First-principles data

1. AlCuSeS (Cc): MS0 volume of the conventional unit cell (Z = 4) 318.4 Å³
2. La3In (P63/mmc): GGA-PBE volume of the conventional unit cell 263.5 Å³, number of formula units Z 2, volume per atom 32.94 Å³
3. SiTe₂ (I4̄2d): r2SCAN+rVV10 volume of the conventional unit cell (Z = 4) 398.2 Å³, volume per atom 33.18 Å³
4. ZnHg₂PbTe₄ (R3m): r²SCAN volume of the conventional unit cell (hexagonal axes, Z = 3) 871.6 Å³
5. Ga₃MgCa (I4̄m2): r²SCAN volume of the conventional unit cell (10 atoms) 206.3 Å³
6. AlTa₂HfC₄ (P1): r²SCAN volume of the conventional unit cell (16 atoms) 177.9 Å³, volume per atom 11.12 Å³
7. CoLiP₂Se₆ (R3): r2SCAN+rVV10 volume of the conventional unit cell (hexagonal axes, 30 atoms) 645.3 Å³
8. LiCdPO4 (Pna21): r²SCAN volume of the conventional unit cell 324.2 Å³, number of formula units Z 4, volume per atom 11.58 Å³
9. InNF (C2/m): optB86b-vdW volume of the conventional unit cell 248.0 Å³, number of atoms in the cell 12
10. L12 Pd₃Mn: r²SCAN volume of the conventional unit cell 59.40 Å³, number of formula units Z 1
11. InOBr (Pmmn): HSE06+D3 volume of the conventional unit cell 124.3 Å³, number of atoms in the cell 6
12. 8H-ZnS: GGA-PBEsol volume of the conventional unit cell 307.8 Å³, number of formula units Z 8
13. WPd3 (P63/mmc): BEEF-vdW volume of the conventional unit cell 123.7 Å³, number of formula units Z 2
14. W₈Al₁₅NiO₄₈ (P312): HSE06 volume of the conventional unit cell 668.2 Å³, number of atoms in the cell 72
15. GaAlNP (P3m1): GGA-PBE volume of the conventional unit cell (Z = 1) 64.28 Å³
16. NbLi₃S₄ (P4̄3m): r2SCAN+rVV10 volume of the conventional unit cell (Z = 1) 215.2 Å³, volume per atom 26.90 Å³